Be2PH (space group Cmcm) by DFT (r2SCAN) -> unit-cell volume 196.8 Å³, number of formula units Z 4
WCo4Al (space group F-43m, #216) by DFT (r2SCAN) (remark: doubtful) -> unit-cell volume 287.4 Å³, number of formula units Z 4
Ni7Sn (space group P-6m2) by DFT-LDA -> unit-cell volume (Z = 1) 88.58 Å³
ScInGaAl3P6 (space group P3, #143) by r2SCANh -> unit-cell volume 265.8 Å³, number of formula units Z 1, volume per atom 22.15 Å³
Li4V4Os4SnPb3 (space group P-43m, #215) by hybrid DFT (HSE06) -> unit-cell volume (Z = 1) 241.9 Å³
NdGeSi (space group Cmcm, #63) by MACE-MPA-0 (machine-learned potential) -> unit-cell volume 275.9 Å³, number of formula units Z 4, volume per atom 22.99 Å³
HfFe2Si2 (space group I4/mmm) by DFT (r2SCAN) -> unit-cell volume (Z = 2) 140.1 Å³
ZrPdGa (space group P63/mmc, #194) by DFT (r2SCAN) -> unit-cell volume (6 atoms) 102.6 Å³, volume per atom 17.10 Å³
Zn2Ge (space group Fm-3m, #225) by WC -> unit-cell volume 208.9 Å³, number of atoms in the cell 12
Al7P2As3Bi2 (space group R3m) by GFN1-xTB (tight binding) -> unit-cell volume (hexagonal axes) 1058 Å³, number of formula units Z 3
HfTiS4 (space group P-3m1) by r2SCAN+rVV10 -> unit-cell volume (6 atoms) 125.3 Å³
ZrRuP2 (space group Pnma, #62) by r2SCAN+rVV10 -> unit-cell volume (Z = 4) 253.4 Å³
LaOBiS2 (space group P4/nmm, #129) by SevenNet-l3i5+D3(BJ) (machine-learned potential) -> unit-cell volume (Z = 2) 223.6 Å³, volume per atom 22.36 Å³
weberite-type La3TaO7 by r2SCANh -> unit-cell volume 657.8 Å³, number of atoms in the cell 44
La2PdIrGa4 (space group Amm2, #38) by HSE12+SOC -> unit-cell volume (Z = 2) 329.1 Å³
In5N2P3 (space group Imm2, #44) by MACE-MPA-0 (machine-learned potential) -> unit-cell volume (Z = 2) 434.9 Å³, volume per atom 21.74 Å³
AuRhS2 (space group P2/c) by MACE-MPA-0 (machine-learned potential) -> unit-cell volume (8 atoms) 152.8 Å³
ordered Al0.5Ga0.5B5N5As (space group P1, #1) by PBE+D3(BJ) (remark: doubtful: it relaxed to a cell whose proportions differ from the given one's by over 8%) -> unit-cell volume 295.7 Å³, number of atoms in the cell 24
HfV3Ga2C2 (space group P3m1) by r2SCAN+SOC -> unit-cell volume 102.8 Å³, number of formula units Z 1, volume per atom 12.85 Å³
MgCd2ZnTe3Se (space group P1, #1) by MACE-MPA-0 (machine-learned potential) -> unit-cell volume 260.2 Å³, number of formula units Z 1, volume per atom 32.52 Å³
Ba4Te3S (space group Pm-3m, #221) by DFT (PBEsol) -> unit-cell volume 317.9 Å³, number of formula units Z 1
Mn2Ir3Zn (space group P4/mmm, #123) by OFR2 (remark: not the ground state; doubtful: it relaxed to a cell whose proportions differ from the given one's by over 8%) -> unit-cell volume (6 atoms) 80.34 Å³
cubic diamond (C) by DFT (PBE) -> unit-cell volume 45.69 Å³, number of atoms in the cell 8
Fe2CoPtB2 (space group Cm) by SevenNet-0 (machine-learned potential) -> unit-cell volume 119.5 Å³, number of atoms in the cell 12
Cs3AuGe4 (space group Pmmn, #59) by SevenNet-0 (machine-learned potential) -> unit-cell volume (Z = 2) 599.1 Å³
B2PN (space group P4/mmm, #123) by DFT-LDA -> unit-cell volume 31.53 Å³, number of formula units Z 1
V2MoO5 (space group P2/c, #13) by r2SCAN+U -> unit-cell volume (32 atoms) 350.1 Å³
U3Si (space group I4/mmm) by MACE-MPA-0 (machine-learned potential) -> unit-cell volume 302.7 Å³, number of atoms in the cell 16
MgAuZn (space group P4/nmm, #129) by DFT (r2SCAN) -> unit-cell volume (6 atoms) 106.3 Å³, volume per atom 17.71 Å³
BaPbO2 (space group C2/c, #15) by DFT (r2SCAN) -> unit-cell volume (16 atoms) 320.5 Å³
Ti3CAs (space group Cmcm, #63) by DFT (r2SCAN) -> unit-cell volume 273.6 Å³, number of formula units Z 4
gurimite (Ba3V2O8) by r2SCAN+SOC -> unit-cell volume (hexagonal axes) 619.6 Å³, number of atoms in the cell 39